crystal	space group	theory	remark	total spin moment per formula unit [μB]
TiO(SeO₃)	P2₁/c	r2SCAN+rVV10	-	0.00
Mn₂CoAl	P4mm	HSE06	-	8.90
marcasite-type RuAs₂	Pnnm	r²SCAN	-	0.00
cubic Laves phase PuNi₂	-	AM05	doubtful: the run may have ended in a false, metastable or unconverged electronic or spin state	0.00
CsFeO2	C2/c	r2SCAN+rVV10	-	0.00
Na2PuCl5	Cmcm	r2SCAN+rVV10	-	5.00
ScAs	F-43m	HSE06	-	0.00
As₂P₃Se₉	P2₁/c	r2SCAN+rVV10	-	0.00
wurtzite InP	P6₃mc	r²SCAN	-	0.00
Co₃AgAl₄	P3m1	rVV10	another spin order may be lower	3.36
Bi2TeS5	Cmcm	r2SCAN+rVV10	-	0.00
L12 TaRh₃	-	vdW-DF-cx	-	0.00
MnRh₂Ir	I4/mmm	r²SCAN	-	0.00
LaTiSb₂	P4/nmm	r2SCAN+rVV10	-	0.00
Co2Ni3	I4/mmm	revTPSS	-	5.37
K₂ZnSnTe₄	I4̄2m	r²SCAN	-	0.00